Fe3Al2Si3 in P-1, (001) surface, ending in Si over Fe
functional: DFT (r2SCAN)
work function φ: 4.55 eV